Computed values

Formula; Space group; Case; Method; Remark; Formation energy [eV]
BaGa3Si; I4mm; neutral Ba self-interstitial (Ba_i), 45-atom simulation cell, with respect to the elemental phases; HSE06; doubtful: it includes the strain energy of another functional's geometry; 4.1